First-principles data

C11H12F2O4 in C2, #5 was studied in r2SCAN+rVV10, where its cell volume V (Z = 4) equals 1013 Å³.

Within HSE06, AgZn2BO4 in I-42m, #121 is found to have a cell volume V of 167.3 Å³, a number of formula units Z of 2 and a volume per atom of 10.45 Å³.

BaZnO2 in Pbca was studied in r2SCAN+rVV10, where its cell volume V (64 atoms) equals 994.6 Å³ and its volume per atom equals 15.54 Å³.

Within SevenNet-l3i5 (machine-learned potential), LiRuCl6 in R-3 (remark: not the ground state) is found to have a cell volume V (hexagonal axes, Z = 3) of 548.6 Å³.

V3Se4 in C2/m, #12 was studied in r2SCAN, where its cell volume V (14 atoms) equals 254.7 Å³.

Within r2SCAN+rVV10, ScAlSe3 in R3m, #160 is found to have a cell volume V (hexagonal axes) of 364.6 Å³ and a number of atoms in the cell of 15.

MgCd3Zn2S6 in C2, #5 was studied in PBEsol, where its cell volume V (24 atoms) equals 538.6 Å³.

Within r2SCAN+rVV10, MnIn36Te18Se17 in P3m1 is found to have a cell volume V of 2299 Å³, a number of formula units Z of 1 and a volume per atom of 31.93 Å³.

BaCo2PAs in I4mm was studied in SevenNet-0 (machine-learned potential), where its cell volume V equals 190.7 Å³, its number of atoms in the cell equals 10 and its volume per atom equals 19.07 Å³.

Within HSE06, rubidium metaphosphate (RbPO3) in Pnma, #62 is found to have a cell volume V of 365.8 Å³, a number of formula units Z of 4 and a volume per atom of 18.29 Å³.

Within r2SCAN, Sr2CuZn4Si3 in P-4m2, #115 is found to have a cell volume V of 186.9 Å³ and a number of atoms in the cell of 10.

TiZrGe in I4/mmm, #139 was studied in PBEsol, where its cell volume V equals 213.7 Å³, its number of atoms in the cell equals 12 and its volume per atom equals 17.81 Å³.

Within LDA, CrRh4CuAl2 in P4/mmm, #123 is found to have a cell volume V (8 atoms) of 101.4 Å³ and a volume per atom of 12.68 Å³.

Mg2La2Li2Si3Ge in C2 was studied in HSE06, where its cell volume V equals 415.1 Å³ and its number of atoms in the cell equals 20.

Within optB88-vdW, rocksalt aluminum antimonide is found to have a cell volume V (8 atoms) of 198.3 Å³.

NaIrP in P4/nmm, #129 was studied in r2SCAN, where its cell volume V equals 106.1 Å³ and its number of formula units Z equals 2.

Within SevenNet-0 (machine-learned potential), FeCo4 in I4/mmm is found to have a cell volume V of 108.0 Å³, a number of atoms in the cell of 10 and a volume per atom of 10.80 Å³.

Within rev-vdW-DF2, cadmium germanium phosphide chalcopyrite is found to have a cell volume V (16 atoms) of 371.8 Å³.

Within r2SCAN, Sc4AsTe3 in Cmmm, #65 is found to have a cell volume V (Z = 2) of 390.6 Å³.

CaGeTe2 in R-3m was studied in r2SCAN+rVV10, where its cell volume V (hexagonal axes, Z = 3) equals 353.5 Å³.

Within r2SCAN, YSc2N3 in Cmcm, #63 is found to have a cell volume V of 301.0 Å³ and a number of atoms in the cell of 24.

Within HSE06, MgH12TeO9 in R3 is found to have a cell volume V (hexagonal axes, Z = 3) of 626.5 Å³.

Within r2SCAN, LiZnN in F-43m is found to have a cell volume V (Z = 4) of 115.1 Å³ and a volume per atom of 9.590 Å³.

Ca7Bi3O2 in I4/mmm, #139 was studied in HSE06, where its cell volume V (24 atoms) equals 611.4 Å³.